Within HSE06, cubic SrCd$_{5}$ (F$\bar{4}$3m, #216) is found to have a unit cell volume (Z = 4) of 623.6 Å³.
Within r2SCAN, orthorhombic Zr$_{2}$RhIrGe$_{2}$ (Pmc2$_{1}$, #26) is found to have a unit cell volume (Z = 2) of 200.9 Å³.
Within r²SCAN+D3(BJ)-ATM, rhombohedral InAl$_{3}$As$_{2}$Sb$_{2}$ (R3m, #160) is found to have a unit cell volume (hexagonal axes) of 652.6 Å³, a number of formula units Z of 3 and a volume per atom of 27.19 Å³.
Within PET-OMat-S (machine-learned potential), trigonal HgZnBiCl (P3m1, #156) is found to have a unit cell volume (Z = 1) of 136.3 Å³.
Within HSE06, rhombohedral CsOsF$_{6}$ (R$\bar{3}$m, #166) is found to have a unit cell volume (hexagonal axes, 24 atoms) of 475.3 Å³.
tetragonal TiNb$_{2}$Mn$_{3}$ (P4/mmm, #123) was studied in r2SCAN, where its unit cell volume (6 atoms) equals 83.11 Å³.
Within r2SCAN, Ba8AcZn3Ta6O27 (P-31m) is found to have a unit cell volume (Z = 1) of 617.0 Å³ and a volume per atom of 13.71 Å³.
Within vdW-DF2, monoclinic C$_{20}$H$_{12}$N$_{4}$S$_{4}$ (C2/c, #15) is found to have a unit cell volume of 1847 Å³ and a number of formula units Z of 4.
Within LDA, B8 BaO is found to have a unit cell volume (4 atoms) of 78.35 Å³.
Within r2SCAN, trigonal Ra$_{3}$BaPt$_{2}$ (P$\bar{3}$m1, #164) is found to have a unit cell volume of 583.4 Å³ and a number of formula units Z of 2.
rhombohedral Fr$_{2}$AlTe$_{3}$O$_{12}$ (R$\bar{3}$m, #166) was studied in r2SCAN, where its unit cell volume (hexagonal axes, 54 atoms) equals 778.1 Å³ and its volume per atom equals 14.41 Å³.
Within r²SCAN+rVV10, PtMoS4 (Pm) is found to have a unit cell volume (Z = 3) of 344.2 Å³ and a volume per atom of 19.12 Å³.
Within r²SCAN+rVV10, tetragonal ThPd$_{2}$GeSi (I4mm, #107) is found to have a unit cell volume of 181.9 Å³ and a number of atoms in the cell of 10.
Within PBEsol, monoclinic Ag$_{2}$CO$_{3}$ is found to have a unit cell volume of 147.7 Å³, a number of atoms in the cell of 12 and a volume per atom of 12.31 Å³.
cubic perovskite PbSnO3 (Pm-3m) was studied in revTPSS, where its unit cell volume equals 69.09 Å³ and its number of formula units Z equals 1.
tetragonal Rb$_{2}$SnClBr$_{5}$ (I4mm, #107) was studied in PBEsol, where its unit cell volume equals 587.8 Å³ and its number of atoms in the cell equals 18.